We ran DFT (PBEsol) on Er2SbSe (space group R-3m, #166) and found that its formation energy is -1.58 eV per atom.
We ran DD-RSH-CAM on a nitrogen atom occupying a sulfur lattice site in AgCuAl2S4 (space group I-42m, #121) (remark: further charges may be stable) and found that its transition level above valence band (0/-1) is 1.77 eV and its transition level below conduction band (0/-1) is 1.52 eV.
We ran DFT (r2SCAN) on Ti3AuGa2 (space group P4/mmm) and found that its net magnetic moment is 0.00 μB per atom.
When P on Se's site in LiGeSe2 (space group P-1) (site 2i at 0.29 0.78 0.4, in the growth that favours it most) is calculated with r2SCAN with HSE06 band edges (remark: further charges may be stable), the formation energy with Fermi level at valence band top (charge 0) is 1.09 eV and the formation energy with Fermi level at valence band top (charge -1) is 1.86 eV.
When Gd2OS2 (space group P2_1/c, #14) (T = 600 K) is calculated with DFT (r2SCAN), the lattice thermal conductivity (a) is 1.7 W/(m K), the lattice thermal conductivity (b) is 2.1 W/(m K) and the lattice thermal conductivity (c) is 1.8 W/(m K).
We ran r2SCAN+rVV10 on RhBi3Te (space group P2_1/m, #11) and found that its states at the Fermi level per eV per atom of its element (Rh 4d) is 0.65, its states at the Fermi level per eV per atom of its element (Bi 6s) is 0.046, its states at the Fermi level per eV per atom of its element (Bi 6p) is 0.41, its states at the Fermi level per eV per atom of its element (Te 5s) is 0.035 and its states at the Fermi level per eV per atom of its element (Te 5p) is 0.43.
We ran DFT (r2SCAN) on Y2CrAgC (space group P4/mmm, #123) and found that its elastic constant (C11) is 193 GPa, its elastic constant (C12) is 27.8 GPa, its elastic constant (C13) is 40.9 GPa, its elastic constant (C33) is 257 GPa, its elastic constant (C44) is 46.2 GPa and its elastic constant (C66) is 44.4 GPa.
When PbBi7O8Cl8 (space group P4mm, #99) (non-spin-polarized) is calculated with HSE06+D3, the formation energy is -1.29 eV per atom.
We ran DFT (r2SCAN) on a (103)-oriented surface of Ti2CoAl3 (space group P4/mmm, #123) and found that its work function is 4.51 eV.
When SrLaRh2Al4 (space group Amm2, #38) is calculated with DFT (r2SCAN), the wavelength (dip in reflectance) is 520 nm and the reflectance (dip in reflectance) is 44 %.
We ran DFT (r2SCAN) on BaTeO2(SO4) (space group P2_1, #4) and found that its volume is 15.3 Å³ per atom.
When Ti3Mo (space group Immm, #71) is calculated with DFT (r2SCAN), the formation energy is -0.05 eV per atom.
We ran DFT (r2SCAN) on Ti4NbN5 (space group C2/m, #12) and found that its density is 6.04 g/cm³, its energy above competing phases is 42 meV/atom, its cohesive energy is 6.69 eV/atom and its states at Fermi level is 0.41 per eV per atom.
When SrCuGa (space group P2_13, #198) is calculated with DFT (r2SCAN), the wavelength (dip in reflectance) is 610 nm and the reflectance (dip in reflectance) is 58 %.
When Cu2Si (space group I41/amd) is calculated with DFT (r2SCAN), the electrons per atom (filled shells, Cu 3d) is 9.7, the band centre from the Fermi level (filled shells, Cu 3d) is -3.97 eV, the electrons per atom (filled shells, Si 3p) is 3.2 and the band centre from the Fermi level (filled shells, Si 3p) is -4.96 eV.
We ran DFT (r2SCAN) on CuSc5S4 (space group C2/m, #12) and found that its states at the Fermi level per eV per atom of its element (Cu 3d) is 0.078, its states at the Fermi level per eV per atom of its element (Sc 3d) is 0.64 and its states at the Fermi level per eV per atom of its element (S 3p) is 0.061.